DFT results

- monoclinic SSeSn (#10): DFT-r2SCAN ⟨d⟩ from the Sn site to its 6 NNs 2.882 Å